## LaHo3S6 (P2_1/m)
r2SCAN results
remark: 4f levels left out
E_above_hull: 0.0 meV/atom
density ρ: 5.78 g cm⁻³

## SrScSi4N7 (P6_3mc)
r2SCAN results
E_above_hull: 0.0 meV/atom
cohesion energy: 5.97 eV/atom
density ρ: 3.94 g cm⁻³

## K2CeHo2S6 (C2/m)
r2SCAN+rVV10 results
remark: 4f levels left out
E_above_hull: 40 meV/atom
density ρ: 4.03 g cm⁻³

## CePmCl5 (P2_1/m)
r2SCAN+U results
remark: 4f levels left out
E_above_hull: 0.0 meV/atom
density ρ: 4.03 g cm⁻³
M_tot (excl. Pm 4f): 2 μB per formula unit

## Ca4PS2Cl (I4/mmm)
r2SCAN results
E_above_hull: 10 meV/atom
cohesion energy: 4.56 eV/atom
density ρ: 2.53 g cm⁻³

## BaP4Te2 (Pnma)
r2SCAN+rVV10 results
E_above_hull: 0.0 meV/atom
cohesion energy: 3.70 eV/atom
density ρ: 4.49 g cm⁻³
formation energy per atom including spin-orbit coupling: -0.639 eV/atom

## RaSbO2Br (Cmcm)
r2SCAN results
E_above_hull: 0.0 meV/atom
cohesion energy: 4.36 eV/atom
density ρ: 6.38 g cm⁻³
formation energy per atom including spin-orbit coupling: -2.145 eV/atom

## C3H10Cl2N2O4 (P-1)
r2SCAN+rVV10 results
E_above_hull: 654 meV/atom
cohesion energy: 3.54 eV/atom
density ρ: 1.76 g cm⁻³